First-principles data

| Crystal | Space group | Functional | Unit cell volume [Å³] | Number of atoms in the cell | Volume per atom [Å³] |
|---|---|---|---|---|---|
| Pt2NiCu3 | C2/m | r²SCAN+rVV10 | 150.8 | 12 | 12.57 |